Formula & Symmetry & Method & Remark & Result \\
\hline
SnGe2Si13 & P-42m & r2SCAN & - & conventional cell volume 339.0 Å³; number of atoms in the cell 16 \\
CuAu-ordered Ga2AsP & - & PBE+D3(BJ) & - & cell volume 87.72 Å³; number of atoms in the cell 4 \\
SnCu2Tl2S4 & Ibam & r2SCAN & - & volume of the conventional unit cell (Z = 4) 830.2 Å³ \\
ScBiSe & P4/nmm & r2SCAN & - & cell volume V (6 atoms) 153.9 Å³; volume per atom 25.65 Å³ \\
SrRhSi & P4/nmm & SevenNet-0 (machine-learned potential) & doubtful: it relaxed to a cell whose proportions differ from the given one's by over 8% & cell volume V 136.8 Å³; number of formula units Z 2 \\
Hf6ZrTiO16 & Amm2 & SevenNet-0 (machine-learned potential) & - & volume of the conventional unit cell 538.7 Å³; number of formula units Z 2; volume per atom 11.22 Å³ \\
Cu3Ba4Ge20 & Pm-3n & r²SCAN+D4 & - & cell volume V 1206 Å³; number of formula units Z 2 \\
Hf3GeO8 & Cm & PBE & - & volume of the unit cell 330.4 Å³; number of atoms in the cell 24 \\
chromium tetraboride (CrB4) & Immm & PBEsol & - & volume of the conventional unit cell (10 atoms) 72.92 Å³; volume per atom 7.292 Å³ \\
KTlBiH & P3m1 & LDA & - & unit cell volume (Z = 1) 108.6 Å³ \\
NiPdSi2 & Pmn21 & PET-OMat-S (machine-learned potential) & - & conventional cell volume (8 atoms) 109.1 Å³ \\
AuCuTlRbI4 & C2 & rev-vdW-DF2 & - & cell volume 621.4 Å³; number of atoms in the cell 16 \\
Si2GeO6 & C2 & MACE-MPA-0+D3(BJ) (machine-learned potential) & - & conventional cell volume (18 atoms) 233.7 Å³ \\
magnesium metasilicate (MgSiO3) & C2/m & r2SCAN & - & cell volume V (20 atoms) 199.5 Å³ \\
hafnium titanate (HfTiO4) & Pmmm & r2SCAN & - & unit cell volume 137.7 Å³; number of atoms in the cell 12 \\
BeSrSi2N4 & P-62c & r2SCAN & - & unit-cell volume (16 atoms) 192.8 Å³ \\
silver indium selenide (AgInSe2) & R-3m & PBEsol & - & cell volume V (hexagonal axes, 12 atoms) 259.9 Å³ \\
Mo5Ta2Ti & I4/mmm & PET-OMat-S (machine-learned potential) & - & volume of the unit cell (16 atoms) 261.1 Å³ \\
tungsten triselenide (WSe3) & Imma & PBEsol & - & volume of the conventional unit cell 359.6 Å³; number of formula units Z 4 \\
Cs2SbAs2 & C2/m & r²SCAN+rVV10 & - & unit cell volume (Z = 4) 818.6 Å³; volume per atom 40.93 Å³ \\
WGeSi2O8 & C2/m & PET-MAD-S 1.6 (machine-learned potential) & - & cell volume (Z = 2) 218.7 Å³ \\
Y2CBr2 & R-3m & r²SCAN+D3(BJ) & - & unit-cell volume (hexagonal axes, 15 atoms) 354.8 Å³ \\
BeHf6Cl12 & R-3 & r²SCAN+rVV10 & - & conventional cell volume (hexagonal axes) 1276 Å³; number of formula units Z 3; volume per atom 22.39 Å³ \\
SnTiO4 & Pnc2 & rigid-ion Morse (force field) & - & unit-cell volume (12 atoms) 133.7 Å³ \\
Cu8Ta & I4/mmm & PBEsol & - & cell volume 219.4 Å³; number of atoms in the cell 18 \\
GaV2Ta & P4/mmm & r2SCAN & - & unit cell volume (Z = 1) 59.00 Å³ \\
BiPt5Mn & P4/mmm & r2SCAN & - & unit cell volume 122.8 Å³; number of atoms in the cell 7 \\
AuCa2 & Cmce & HSE06 & - & unit cell volume 415.0 Å³; number of atoms in the cell 12 \\
lithium chloride (LiCl) & P63/mmc & PET-OMAD-S+D3(BJ) (machine-learned potential) & - & cell volume 65.41 Å³; number of atoms in the cell 4 \\
NiMgTe & F-43m & r²SCAN+rVV10 & - & volume of the unit cell 219.8 Å³; number of formula units Z 4; volume per atom 18.32 Å³ \\
half-Heusler PtScSb & - & PBEsol & - & volume of the conventional unit cell 251.4 Å³; number of atoms in the cell 12; volume per atom 20.95 Å³ \\
PdFe2Mn & I4/mmm & MACE-MPA-0 (machine-learned potential) & not the ground state; doubtful: it relaxed to a cell whose proportions differ from the given one's by over 8% & conventional cell volume 104.1 Å³; number of atoms in the cell 8 \\